First-principles data

## CuAuIn$_{2}$S$_{4}$ [Fmm2]
r2SCAN with HSE06 band edges results
remark: only lower bounds
n-type doping limit below the CBM: 0.68 eV

## yavapaiite-type BaGe(PO$_{4}$)$_{2}$ [C2/m]
r2SCAN with HSE06 band edges results
remark: only lower bounds
n-type doping limit below the CBM: 1.82 eV